DFT results

Calculations on Mg$_2$LaBa (No. 25) with r²SCAN yield a hyperbolic spectral bandwidth Δ(ħω) of 0.00 eV and an average interband ε₂ between 800 and 2500 nm of 34.

With r2SCAN+rVV10, we obtain for La$_4$Sb$_2$AsTe (No. 10) a hyperbolic spectral bandwidth Δ(ħω) of 0.00 eV and an average interband ε₂ between 800 and 2500 nm of 1.6.